Computed values

BaAlAsPO8 in P3m1, #156 / DFT (PBEsol) / unit cell volume 169.1 Å³ / number of formula units Z 1 / volume per atom 14.10 Å³
NiPdIr4Si4 in C2/m, #12 / HISS / volume of the unit cell (Z = 2) 271.3 Å³
Na2ZnSnSe4 in I-42m, #121 / DFT (PBEsol) / cell volume V (Z = 2) 451.7 Å³
Ni2ZrTiO6 in R3, #146 / SevenNet-l3i5 (machine-learned potential) / unit cell volume (hexagonal axes) 331.4 Å³ / number of formula units Z 3 / volume per atom 11.05 Å³
platinum dialuminide (PtAl2) in P4/mmm, #123 / DFT (r2SCAN) / unit cell volume 52.33 Å³ / number of formula units Z 1
ZrNbMo in I4mm / DFT (PBEsol) / unit cell volume (6 atoms) 108.3 Å³
TiTa2Mo6 in P-31m, #162 / PET-OMat-S (machine-learned potential) / volume of the unit cell 146.6 Å³ / number of formula units Z 1
1T-NiTe2 in P-3m1 / rev-vdW-DF2 / unit cell volume 67.98 Å³ / number of atoms in the cell 3 / volume per atom 22.66 Å³
Lu5In3 in P63/mcm / MACE-MPA-0 (a learned potential that was trained on PBE), at its own relaxed structure and not DFT's / cell volume 434.9 Å³ / number of formula units Z 2
Sc3Te4 in R3m / vdW-DF3-opt2 / cell volume V (hexagonal axes) 591.1 Å³ / number of atoms in the cell 21
germania (GeO2) in Fdd2, #43 / DFT (r2SCAN) / unit cell volume (72 atoms) 1233 Å³
orthorhombic CaHfO3 in Pnma / DFT (r2SCAN) / volume of the conventional unit cell (Z = 4) 253.8 Å³